Simulation summary

crystal, space group, method, remark, result
CrFeCoPb, F-43m, DFT-HSE06, doubtful, conventional cell volume 282.8 Å³; number of formula units Z 4; volume per atom 17.68 Å³
tetragonal NbSiSe, P4/nmm, r2SCAN+D3(BJ), -, conventional cell volume 108.9 Å³; number of atoms in the cell 6; volume per atom 18.15 Å³
rhombohedral GaAl2Sc2N5, R-3m, DFT-PBEsol, -, conventional cell volume (hexagonal axes) 290.1 Å³; number of atoms in the cell 30
Na2Ti2Sb2O, I4/mmm, vdW-DF2, -, conventional cell volume 304.5 Å³; number of atoms in the cell 14
Y5ZrN6, C2/m, DFT-r2SCAN, -, conventional cell volume (24 atoms) 338.2 Å³; volume per atom 14.09 Å³
rhombohedral Tl4C3, R-3m, PET-MAD-S 1.6 (machine-learned potential), -, "conventional cell volume (hexagonal axes, 21 atoms) 408.7 Å³; volume per atom 19.46 Å³"
tetragonal PtCr3N, P-4m2, OFR2, -, conventional cell volume (Z = 1) 58.81 Å³
triclinic W2CuNa2O8, P-1, SevenNet-0 (machine-learned potential), -, conventional cell volume (Z = 1) 167.3 Å³; volume per atom 12.87 Å³